Simulation summary

| Compound | Space group | Method | Result |
|---|---|---|---|
| Co2MnAs | Fm-3m | r2SCAN meta-GGA | magnetisation 1.48 T; spin polarisation at Fermi level 100 % |
| Ag5Pd2 | C2/m | r2SCAN meta-GGA | unscreened plasma energy of free electrons 6.68 eV; least unscreened plasma energy over polarisations 6.05 eV; plasmonic quality −ε1/ε2 at 633 nm 0.60; sunlight absorbed by an opaque piece 31 %; daylight through a 10 nm film 36 %; width of hyperbolic range 0.00 eV |